r2SCAN with HSE06 band edges run on Sr3B2S6 (space group C2/c, no. 15), Mn atom occupying a Sr lattice site, Wyckoff position 8f (0.16, 0.49, 0.59), at the chemical potential limit most favorable to the defect finished: formation energy E_f of the defect with charge -1 for a Fermi level at the top of the valence band = 3.45 eV, formation energy E_f of the defect with charge -2 for a Fermi level at the top of the valence band = 6.58 eV, formation energy E_f of the defect with charge -3 for a Fermi level at the top of the valence band = 10.14 eV
r2SCAN+rVV10 with HSE06 band edges run on BaCaMgSbP (space group Cmc21, no. 36), Ba-site vacancy, in the growth limit that most favours this defect (remark: further charges may be stable) finished: formation energy E_f of the defect with charge +2 for a Fermi level at the top of the valence band = 3.52 eV, formation energy E_f of the defect with charge +1 for a Fermi level at the top of the valence band = 4.17 eV, formation energy E_f of the defect with charge 0 for a Fermi level at the top of the valence band = 3.66 eV, formation energy E_f of the defect with charge -2 for a Fermi level at the top of the valence band = 4.09 eV
r2SCAN with HSE06 band edges run on K2Zn(H2P2O7)2·2H2O (space group P-1, no. 2), Al atom occupying a Zn lattice site, in the growth limit that most favours this defect (remark: further charges may be stable) finished: formation energy E_f of the defect with charge +1 for a Fermi level at the top of the valence band = -2.93 eV
r2SCAN with HSE06 band edges run on YInF6 (space group Fm-3m, no. 225), native F interstitial, in the growth limit that most favours this defect finished: formation energy E_f of the defect with charge 0 for a Fermi level at the top of the valence band = 1.59 eV, formation energy E_f of the defect with charge -1 for a Fermi level at the top of the valence band = 4.32 eV